AlCl₁₂Cs₄Sb (space group P4/mmm) was studied in r²SCAN, where its r2SCAN-calculated gap in the absence of spin-orbit effects equals 0.96 eV.
Within r²SCAN, C₃H₆F₃O₃SSe₂ (space group P1̄) is found to have a r2SCAN-calculated gap in the absence of spin-orbit effects of 1.50 eV.